formula  space group  method  result
KNaTlF$_{5}$  C2/c  r2SCAN  distance to the convex hull 54 meV per atom; E$_{coh}$ 3.56 eV per atom; density ρ 4.22 g/cm^3; formation energy per atom including spin-orbit coupling -2.494 eV per atom
CsNp$_{2}$O$_{7}$  Pm  r2SCAN+U  largest spin magnetic moment in an atom-centered sphere 0.89 Bohr magnetons